According to PBEsol, monoclinic ordered Ga0.4Al0.3In0.3P0.4Sb0.6 (space group Cm, No. 8) has a mixing energy relative to Ga2Al3P2Sb3 and Ga2In3P2Sb3 in the R3m structure of -0.411 meV/atom.